First-principles data

Formula & System & Method & Remark & Result \\
\hline
interfacial In occupying the Si site in the C54-TiSi2(111)/Si(001) contact & sheet concentration of 1.12×10¹⁴ atoms/cm² & DFT-HSE06 & a nearly equal site gives another shift; an idealized interface; the same calculation in r2SCAN failed its lab check & electron barrier 0.63 eV; hole barrier 0.52 eV \\
Zr-ended strontium zirconate (101) (orthorhombic perovskite structure) covered by copper(111) & - & r2SCAN+rVV10 with HSE06 band edges & - & electron barrier 1.91 eV \\
Fm-3m NiSi2(110) on Pm-3m LaAlO3(110) & - & r2SCAN+rVV10 with HSE06 band edges & this method failed a lab check: a barrier's change between two metals on one substrate & electron barrier 1.28 eV; hole barrier 3.59 eV \\
cubic strontium zirconate (110) with a tungsten(110) [Pm-3n] overlayer & - & r2SCAN+rVV10 with HSE06 band edges & this method failed a lab check: a barrier's change between two metals on one substrate & electron barrier 1.14 eV; hole barrier 3.71 eV \\
orthorhombic barium carbonate (101) with a cubic PtAl(100) overlayer & - & r2SCAN+rVV10 with HSE06 band edges & this method failed a lab check: a barrier's change between two metals on one substrate & electron barrier 2.35 eV; hole barrier 3.92 eV \\
cubic beryllium sulfide (110) with a hexagonal Nb3S4(10-10) overlayer & - & r2SCAN+rVV10 with HSE06 band edges & this method failed a lab check: a barrier's change between two metals on one substrate & electron barrier 1.01 eV; hole barrier 3.07 eV \\
cubic silicon(111) with a cubic hafnium nitride (100) overlayer & - & r2SCAN+rVV10 with HSE06 band edges & this method failed a lab check: a barrier's change between two metals on one substrate & electron barrier 0.89 eV; hole barrier 0.23 eV \\
tetragonal AlGaAs2(100) [zincblende (110)] with a hexagonal titanium monoselenide (10-10) overlayer & - & r2SCAN+rVV10 with HSE06 band edges & this method failed a lab check: a barrier's change between two metals on one substrate & electron barrier 1.03 eV; hole barrier 0.721 eV \\
Fd-3m SrPd2(110) on Fm-3m Rb2Se(110), fit 2 & - & r2SCAN+rVV10 with HSE06 band edges & this method failed a lab check: a barrier's change between two metals on one substrate & electron barrier 0.183 eV; hole barrier 2.45 eV \\
silica(101) [P41212] with a hexagonal trititanium aluminide (0001) overlayer & - & r2SCAN+rVV10 with HSE06 band edges & this method failed a lab check: a barrier's change between two metals on one substrate & electron barrier 2.10 eV; hole barrier 5.46 eV \\
Bi_Si at the NiSi(101)/Si(111) interface & sheet concentration of 1.95×10¹⁴ atoms/cm² & DFT-HSE06 & an idealized interface; the same calculation in r2SCAN failed its lab check & electron barrier 0.55 eV; hole barrier 0.61 eV \\
tetragonal thorium silicate (110) with a cubic niobium carbide (100) overlayer & - & r2SCAN+rVV10 with HSE06 band edges & this method failed a lab check: a barrier's change between two metals on one substrate & electron barrier 2.09 eV; hole barrier 4.71 eV \\
film of Pt7Cu on InAlAs2(110) & - & r2SCAN with HSE06 band edges & this method failed its lab check & electron barrier 0.43 eV; hole barrier 0.93 eV \\
cubic lithium sulfide (110) with a tetragonal yttrium disilicide (001) overlayer, lattice match 2 & - & r2SCAN+rVV10 with HSE06 band edges & this method failed a lab check: a barrier's change between two metals on one substrate & electron barrier 1.53 eV; hole barrier 2.79 eV \\
triclinic HZO(001) [baddeleyite (001)] with a cubic PdCu3(100) overlayer & - & r2SCAN+rVV10 with HSE06 band edges & this method failed a lab check: a barrier's change between two metals on one substrate & electron barrier 1.52 eV; hole barrier 3.85 eV \\
film of pentatitanium trisilicide on silicon(111), with interfacial As & - & r2SCAN with HSE06 band edges & this method failed its lab check & electron barrier 0.37 eV; hole barrier 0.75 eV \\
Fm-3m Cu(100) on P42/mmc PtS(101) & - & r2SCAN+rVV10 with HSE06 band edges & this method failed a lab check: a barrier's change between two metals on one substrate & electron barrier 0.614 eV; hole barrier 0.953 eV \\
cubic cesium bromide (100) with a cubic Co2FeAl(100) overlayer & - & r2SCAN+rVV10 with HSE06 band edges & this method failed a lab check: a barrier's change between two metals on one substrate & electron barrier 1.73 eV; hole barrier 3.84 eV \\
film of BaSi6 on β-Ga2O3(100) & - & r2SCAN with HSE06 band edges & this method failed its lab check & electron barrier 0.13 eV; hole barrier 4.05 eV \\
I4/mmm In(101) on P-3m1 Cs2PtC2(10-10) & - & r2SCAN+rVV10 with HSE06 band edges & this method failed a lab check: a barrier's change between two metals on one substrate & electron barrier 1.38 eV; hole barrier 0.132 eV \\
Pd5B2 on SiGe(001) & - & r2SCAN with HSE06 band edges & this method failed its lab check & electron barrier 0.75 eV; hole barrier 0.28 eV \\
Pnma IrSi(010) on I-42d ZnSiAs2(101) & - & r2SCAN+rVV10 with HSE06 band edges & this method failed a lab check: a barrier's change between two metals on one substrate & electron barrier 1.17 eV; hole barrier 0.53 eV \\
film of titanium disilicide on gallium nitride (000-1) & - & r2SCAN with HSE06 band edges & this method failed its lab check & electron barrier 0.52 eV; hole barrier 2.64 eV \\
AuZn on InGaP2(001) & - & r2SCAN with HSE06 band edges & this method failed its lab check & electron barrier 1.13 eV; hole barrier 0.60 eV \\
tetragonal barium orthostannate (001) with a tetragonal copper dialuminide (110) overlayer & - & r2SCAN+rVV10 with HSE06 band edges & this method failed a lab check: a barrier's change between two metals on one substrate & electron barrier 0.66 eV; hole barrier 3.77 eV \\
tantalum(V) nitride (110) (pseudobrookite structure) covered by nickel(001) & - & r2SCAN+rVV10 with HSE06 band edges & - & electron barrier 0.53 eV \\
TaSi2 on BP(110) & - & r2SCAN with HSE06 band edges & this method failed a lab check: a barrier's change between two contacts on one III–V crystal; this method failed a lab check: a barrier's change between two nitrides or other such compounds on Si or Ge & electron barrier 1.36 eV; hole barrier 0.590 eV \\
gallium selenide monolayer/rhodium(110) interface & - & r2SCAN+rVV10 with HSE06 band edges & this method failed a lab check: a barrier's change between two contacts, against spectra & electron barrier 1.007 eV; hole barrier 1.981 eV \\
orthorhombic CaPtO3(010) with a hexagonal magnesium(0001) overlayer, lattice match 2 & - & r2SCAN+rVV10 with HSE06 band edges & this method failed a lab check: a barrier's change between two metals on one substrate & electron barrier 0.590 eV; hole barrier 2.52 eV \\
film of indium on In2AsP(110) & - & r2SCAN with HSE06 band edges & this method failed a lab check: a barrier's change between two contacts on one III–V crystal; this method failed a lab check: a barrier's change between two nitrides or other such compounds on Si or Ge & electron barrier 0.10 eV; hole barrier 0.65 eV \\
germanium selenide monolayer/niobium(110) interface & - & r2SCAN+rVV10 with HSE06 band edges & the sheet didn't stay whole; this method failed a lab check: a barrier's change between two contacts, against spectra & electron barrier 0.925 eV; hole barrier 0.945 eV \\
tetragonal zinc aluminum selenide (100) with an orthorhombic tantalum monoboride (111) overlayer & - & r2SCAN+rVV10 with HSE06 band edges & this method failed a lab check: a barrier's change between two metals on one substrate & electron barrier 1.90 eV; hole barrier 1.33 eV \\